monoclinic C14H12CdN8S2 in C2/c was studied in r2SCAN+rVV10, where its Pugh's ductility index (B/G) equals 3.28, its longitudinal wave velocity equals 3.50 km s⁻¹, its transverse elastic wave velocity vt equals 1.63 km s⁻¹, its average sound velocity equals 1.84 km s⁻¹, its characteristic Debye temperature Θ equals 245 K and its minimum lattice thermal conductivity κ_min equals 0.75 W/mK.
Within r2SCAN meta-GGA, ScHfCoNi in F-43m (remark: metallic, and in good metals electrons carry most of the heat) is found to have a Pugh's ductility index (B/G) of 1.87, a longitudinal wave velocity of 4.93 km s⁻¹, a transverse elastic wave velocity vt of 2.75 km s⁻¹, an average sound velocity of 3.07 km s⁻¹, a characteristic Debye temperature Θ of 364 K and a minimum lattice thermal conductivity κ_min of 0.92 W/mK.